First-principles data

compound  space group  system  theory  remark  result
TiNb2O7  Cm  electrons  r2SCAN+SOC  -  Seebeck coefficient at 600 K and a carrier concentration of 1e+18 cm⁻³ -588 uV/K; Seebeck coefficient at 600 K and a carrier concentration of 1e+19 cm⁻³ -390 uV/K; Seebeck coefficient at 600 K and a carrier concentration of 1e+20 cm⁻³ -198 uV/K; Seebeck coefficient at 600 K and a carrier concentration of 1e+21 cm⁻³ -32 uV/K
potassium aluminum fluoride (KAlF4)  No. 11  hole-type charge carriers  r2SCAN+SOC  The holes are so heavy that they may hop rather than move in bands, which the calculation assumes  Seebeck coefficient at 600 K and a carrier concentration of 1e+18 cm⁻³ 841 uV/K; Seebeck coefficient at 600 K and a carrier concentration of 1e+19 cm⁻³ 643 uV/K; Seebeck coefficient at 600 K and a carrier concentration of 1e+20 cm⁻³ 444 uV/K; Seebeck coefficient at 600 K and a carrier concentration of 1e+21 cm⁻³ 244 uV/K
barium strontium zirconium oxide (BaSr2ZrO5)  No. 71  hole-type charge carriers  r2SCAN+SOC  -  Seebeck coefficient at 600 K and a carrier concentration of 1e+18 cm⁻³ 823 uV/K; Seebeck coefficient at 600 K and a carrier concentration of 1e+19 cm⁻³ 625 uV/K; Seebeck coefficient at 600 K and a carrier concentration of 1e+20 cm⁻³ 427 uV/K; Seebeck coefficient at 600 K and a carrier concentration of 1e+21 cm⁻³ 229 uV/K
palladium bismuth sulfide (Pd3Bi2S2)  No. 199  n-type conduction  r2SCAN+SOC  The undoped crystal's own electrons and holes change the coefficient by 10 μV/K or more up to 10²¹ per cm³ at 300 K, up to 10²¹ at 600 K and up to 10²¹ at 900 K, and the second set's often at heavier doping and lower temperature too. Those values hang on the overlap, and on giving electrons and holes the same relaxation time. r2SCAN can close a real gap  Seebeck coefficient at 600 K and a carrier concentration of 1e+18 cm⁻³ -4 uV/K; Seebeck coefficient at 600 K and a carrier concentration of 1e+19 cm⁻³ -4 uV/K; Seebeck coefficient at 600 K and a carrier concentration of 1e+20 cm⁻³ -4 uV/K; Seebeck coefficient at 600 K and a carrier concentration of 1e+21 cm⁻³ -7 uV/K
NdBi2O4I  No. 123  n-type conduction  r2SCAN+SOC  -  Seebeck coefficient at 600 K and a carrier concentration of 1e+18 cm⁻³ -426 uV/K; Seebeck coefficient at 600 K and a carrier concentration of 1e+19 cm⁻³ -234 uV/K; Seebeck coefficient at 600 K and a carrier concentration of 1e+20 cm⁻³ -83 uV/K
SnWO4  Pnna  electrons  r2SCAN+SOC  -  Seebeck coefficient at 600 K and a carrier concentration of 1e+18 cm⁻³ -687 uV/K; Seebeck coefficient at 600 K and a carrier concentration of 1e+19 cm⁻³ -489 uV/K; Seebeck coefficient at 600 K and a carrier concentration of 1e+20 cm⁻³ -292 uV/K; Seebeck coefficient at 600 K and a carrier concentration of 1e+21 cm⁻³ -108 uV/K
magnesium sulfide (MgS)  No. 160  n-type conduction  r2SCAN+SOC  -  Seebeck coefficient at 600 K and a carrier concentration of 1e+18 cm⁻³ -421 uV/K; Seebeck coefficient at 600 K and a carrier concentration of 1e+19 cm⁻³ -229 uV/K; Seebeck coefficient at 600 K and a carrier concentration of 1e+20 cm⁻³ -85 uV/K
Al17O21N3  No. 1  n-type conduction  r2SCAN+SOC  -  Seebeck coefficient at 600 K and a carrier concentration of 1e+18 cm⁻³ -463 uV/K; Seebeck coefficient at 600 K and a carrier concentration of 1e+19 cm⁻³ -268 uV/K; Seebeck coefficient at 600 K and a carrier concentration of 1e+20 cm⁻³ -103 uV/K
Ba5Bi2OTe  P4/mmm  electrons  r2SCAN+SOC  The undoped crystal's own electrons and holes change the coefficient by 10 μV/K or more up to 10¹⁹ per cm³ at 600 K and up to 10¹⁹ at 900 K, and the second set's often at heavier doping and lower temperature too. Those values, of which some even have their sign reversed, hang on the gap, and on giving electrons and holes the same relaxation time. r2SCAN usually makes a gap too narrow  Seebeck coefficient at 600 K and a carrier concentration of 1e+18 cm⁻³ -64 uV/K; Seebeck coefficient at 600 K and a carrier concentration of 1e+19 cm⁻³ -236 uV/K; Seebeck coefficient at 600 K and a carrier concentration of 1e+20 cm⁻³ -125 uV/K; Seebeck coefficient at 600 K and a carrier concentration of 1e+21 cm⁻³ -74 uV/K
Ca(PF6)F  No. 2  hole-type charge carriers  r2SCAN+SOC  The holes are so heavy that they may hop rather than move in bands, which the calculation assumes  Seebeck coefficient at 600 K and a carrier concentration of 1e+18 cm⁻³ 866 uV/K; Seebeck coefficient at 600 K and a carrier concentration of 1e+19 cm⁻³ 668 uV/K; Seebeck coefficient at 600 K and a carrier concentration of 1e+20 cm⁻³ 469 uV/K; Seebeck coefficient at 600 K and a carrier concentration of 1e+21 cm⁻³ 268 uV/K
mercury beryllium telluride (Hg2BeTe3)  No. 36  n-type conduction  r2SCAN+SOC  The undoped crystal's own electrons and holes change the coefficient by 10 μV/K or more up to 10¹⁸ per cm³ at 900 K, and the second set's often at heavier doping and lower temperature too. Those values hang on the gap, and on giving electrons and holes the same relaxation time. r2SCAN usually makes a gap too narrow. HSE06 gives these bands a gap of 0.93 eV  Seebeck coefficient at 600 K and a carrier concentration of 1e+18 cm⁻³ -279 uV/K; Seebeck coefficient at 600 K and a carrier concentration of 1e+19 cm⁻³ -142 uV/K; Seebeck coefficient at 600 K and a carrier concentration of 1e+20 cm⁻³ -96 uV/K
SrSiF6  No. 166  hole-type charge carriers  HSE06+SOC  -  Seebeck coefficient at 600 K and a carrier concentration of 1e+18 cm⁻³ 732 uV/K; Seebeck coefficient at 600 K and a carrier concentration of 1e+19 cm⁻³ 533 uV/K; Seebeck coefficient at 600 K and a carrier concentration of 1e+20 cm⁻³ 337 uV/K; Seebeck coefficient at 600 K and a carrier concentration of 1e+21 cm⁻³ 153 uV/K
CuScZrS4  Imma  electrons  HSE06+SOC  -  Seebeck coefficient at 600 K and a carrier concentration of 1e+18 cm⁻³ -432 uV/K; Seebeck coefficient at 600 K and a carrier concentration of 1e+19 cm⁻³ -242 uV/K; Seebeck coefficient at 600 K and a carrier concentration of 1e+20 cm⁻³ -98 uV/K
Sr2Hf7O16  R-3  holes  HSE06+SOC  -  Seebeck coefficient at 600 K and a carrier concentration of 1e+18 cm⁻³ 733 uV/K; Seebeck coefficient at 600 K and a carrier concentration of 1e+19 cm⁻³ 535 uV/K; Seebeck coefficient at 600 K and a carrier concentration of 1e+20 cm⁻³ 337 uV/K; Seebeck coefficient at 600 K and a carrier concentration of 1e+21 cm⁻³ 149 uV/K
Tb-Cu-In compound TbCu4In  No. 216  hole-type charge carriers  HSE06  -  Seebeck coefficient at 600 K and a carrier concentration of 1e+18 cm⁻³ 20 uV/K; Seebeck coefficient at 600 K and a carrier concentration of 1e+19 cm⁻³ 27 uV/K; Seebeck coefficient at 600 K and a carrier concentration of 1e+20 cm⁻³ 92 uV/K; Seebeck coefficient at 600 K and a carrier concentration of 1e+21 cm⁻³ 139 uV/K
lithium calcium aluminum nitride (LiCaAlN2)  No. 14  hole-type charge carriers  HSE06+SOC  -  Seebeck coefficient at 600 K and a carrier concentration of 1e+18 cm⁻³ 760 uV/K; Seebeck coefficient at 600 K and a carrier concentration of 1e+19 cm⁻³ 562 uV/K; Seebeck coefficient at 600 K and a carrier concentration of 1e+20 cm⁻³ 366 uV/K; Seebeck coefficient at 600 K and a carrier concentration of 1e+21 cm⁻³ 183 uV/K
rubidium molybdenum selenide (RbMo3Se3)  No. 176  n-type conduction  HSE06+SOC  -  Seebeck coefficient at 600 K and a carrier concentration of 1e+18 cm⁻³ -3 uV/K; Seebeck coefficient at 600 K and a carrier concentration of 1e+19 cm⁻³ -4 uV/K; Seebeck coefficient at 600 K and a carrier concentration of 1e+20 cm⁻³ -6 uV/K; Seebeck coefficient at 600 K and a carrier concentration of 1e+21 cm⁻³ -35 uV/K
silver zinc gallium telluride (AgZnGaTe3)  No. 8  hole-type charge carriers  HSE06+SOC  -  Seebeck coefficient at 600 K and a carrier concentration of 1e+18 cm⁻³ 536 uV/K; Seebeck coefficient at 600 K and a carrier concentration of 1e+19 cm⁻³ 343 uV/K; Seebeck coefficient at 600 K and a carrier concentration of 1e+20 cm⁻³ 175 uV/K; Seebeck coefficient at 600 K and a carrier concentration of 1e+21 cm⁻³ 50 uV/K
ZnSeO3·H2O  P21/c  electrons  HSE06+SOC  -  Seebeck coefficient at 600 K and a carrier concentration of 1e+18 cm⁻³ -796 uV/K; Seebeck coefficient at 600 K and a carrier concentration of 1e+19 cm⁻³ -597 uV/K; Seebeck coefficient at 600 K and a carrier concentration of 1e+20 cm⁻³ -399 uV/K; Seebeck coefficient at 600 K and a carrier concentration of 1e+21 cm⁻³ -203 uV/K
Ba4Bi2O  I4/mmm  electrons  HSE06+SOC  -  Seebeck coefficient at 600 K and a carrier concentration of 1e+18 cm⁻³ -385 uV/K; Seebeck coefficient at 600 K and a carrier concentration of 1e+19 cm⁻³ -218 uV/K; Seebeck coefficient at 600 K and a carrier concentration of 1e+20 cm⁻³ -84 uV/K
gallium molybdenum oxide (Ga2MoO6)  No. 136  n-type conduction  r2SCAN+SOC  The undoped crystal's own electrons and holes change the coefficient by 10 μV/K or more up to 10¹⁸ per cm³ at 900 K, and the second set's often at heavier doping and lower temperature too. Those values hang on the gap, and on giving electrons and holes the same relaxation time. r2SCAN usually makes a gap too narrow. HSE06 gives these bands a gap of 2.00 eV  Seebeck coefficient at 600 K and a carrier concentration of 1e+18 cm⁻³ -566 uV/K; Seebeck coefficient at 600 K and a carrier concentration of 1e+19 cm⁻³ -369 uV/K; Seebeck coefficient at 600 K and a carrier concentration of 1e+20 cm⁻³ -184 uV/K; Seebeck coefficient at 600 K and a carrier concentration of 1e+21 cm⁻³ -61 uV/K
ordered SnTe0.2Se0.8  No. 12  n-type conduction  HSE06+SOC  -  Seebeck coefficient at 600 K and a carrier concentration of 1e+18 cm⁻³ -36 uV/K; Seebeck coefficient at 600 K and a carrier concentration of 1e+19 cm⁻³ -152 uV/K; Seebeck coefficient at 600 K and a carrier concentration of 1e+20 cm⁻³ -152 uV/K; Seebeck coefficient at 600 K and a carrier concentration of 1e+21 cm⁻³ -55 uV/K
C10H12CdN4O4  P-1  electrons  HSE06+SOC  -  Seebeck coefficient at 600 K and a carrier concentration of 1e+18 cm⁻³ -708 uV/K; Seebeck coefficient at 600 K and a carrier concentration of 1e+19 cm⁻³ -510 uV/K; Seebeck coefficient at 600 K and a carrier concentration of 1e+20 cm⁻³ -312 uV/K; Seebeck coefficient at 600 K and a carrier concentration of 1e+21 cm⁻³ -116 uV/K
ErSeI  No. 59  n-type conduction  HSE06  -  Seebeck coefficient at 600 K and a carrier concentration of 1e+18 cm⁻³ -698 uV/K; Seebeck coefficient at 600 K and a carrier concentration of 1e+19 cm⁻³ -500 uV/K; Seebeck coefficient at 600 K and a carrier concentration of 1e+20 cm⁻³ -308 uV/K; Seebeck coefficient at 600 K and a carrier concentration of 1e+21 cm⁻³ -137 uV/K
ordered CdTe0.2Se0.8  No. 156  hole-type charge carriers  HSE06+SOC  -  Seebeck coefficient at 600 K and a carrier concentration of 1e+18 cm⁻³ 415 uV/K; Seebeck coefficient at 600 K and a carrier concentration of 1e+19 cm⁻³ 226 uV/K; Seebeck coefficient at 600 K and a carrier concentration of 1e+20 cm⁻³ 82 uV/K
zinc cobalt selenide (ZnCo2Se4)  No. 227  hole-type charge carriers  HSE06+SOC  -  Seebeck coefficient at 600 K and a carrier concentration of 1e+18 cm⁻³ 606 uV/K; Seebeck coefficient at 600 K and a carrier concentration of 1e+19 cm⁻³ 410 uV/K; Seebeck coefficient at 600 K and a carrier concentration of 1e+20 cm⁻³ 217 uV/K; Seebeck coefficient at 600 K and a carrier concentration of 1e+21 cm⁻³ 66 uV/K
barium palladium telluride (BaPdTe)  No. 109  n-type conduction  HSE06+SOC  -  Seebeck coefficient at 600 K and a carrier concentration of 1e+18 cm⁻³ -755 uV/K; Seebeck coefficient at 600 K and a carrier concentration of 1e+19 cm⁻³ -557 uV/K; Seebeck coefficient at 600 K and a carrier concentration of 1e+20 cm⁻³ -360 uV/K; Seebeck coefficient at 600 K and a carrier concentration of 1e+21 cm⁻³ -168 uV/K
Sr3Se2S  P-3m1  holes  HSE06+SOC  -  Seebeck coefficient at 600 K and a carrier concentration of 1e+18 cm⁻³ 592 uV/K; Seebeck coefficient at 600 K and a carrier concentration of 1e+19 cm⁻³ 395 uV/K; Seebeck coefficient at 600 K and a carrier concentration of 1e+20 cm⁻³ 210 uV/K; Seebeck coefficient at 600 K and a carrier concentration of 1e+21 cm⁻³ 69 uV/K
α-Li7VN4  -  n-type conduction  r2SCAN+SOC  -  Seebeck coefficient at 600 K and a carrier concentration of 1e+18 cm⁻³ -666 uV/K; Seebeck coefficient at 600 K and a carrier concentration of 1e+19 cm⁻³ -468 uV/K; Seebeck coefficient at 600 K and a carrier concentration of 1e+20 cm⁻³ -272 uV/K; Seebeck coefficient at 600 K and a carrier concentration of 1e+21 cm⁻³ -101 uV/K
monoclinic InVO4  C2/m  electrons  HSE06+SOC  -  Seebeck coefficient at 600 K and a carrier concentration of 1e+18 cm⁻³ -726 uV/K; Seebeck coefficient at 600 K and a carrier concentration of 1e+19 cm⁻³ -527 uV/K; Seebeck coefficient at 600 K and a carrier concentration of 1e+20 cm⁻³ -329 uV/K; Seebeck coefficient at 600 K and a carrier concentration of 1e+21 cm⁻³ -130 uV/K
bismuth rhodium selenide (BiRhSe)  No. 198  n-type conduction  r2SCAN+SOC  The undoped crystal's own electrons and holes change the coefficient by 10 μV/K or more up to 10¹⁸ per cm³ at 300 K, up to 10²⁰ at 600 K and up to 10²⁰ at 900 K, and the second set's often at heavier doping and lower temperature too. Those values, of which some even have their sign reversed, hang on the gap, and on giving electrons and holes the same relaxation time. r2SCAN usually makes a gap too narrow. HSE06 gives these bands a gap of 0.54 eV  Seebeck coefficient at 600 K and a carrier concentration of 1e+18 cm⁻³ 89 uV/K; Seebeck coefficient at 600 K and a carrier concentration of 1e+19 cm⁻³ -99 uV/K; Seebeck coefficient at 600 K and a carrier concentration of 1e+20 cm⁻³ -313 uV/K; Seebeck coefficient at 600 K and a carrier concentration of 1e+21 cm⁻³ -146 uV/K
Al3O3N  No. 166  n-type conduction  HSE06+SOC  -  Seebeck coefficient at 600 K and a carrier concentration of 1e+18 cm⁻³ -458 uV/K; Seebeck coefficient at 600 K and a carrier concentration of 1e+19 cm⁻³ -264 uV/K; Seebeck coefficient at 600 K and a carrier concentration of 1e+20 cm⁻³ -100 uV/K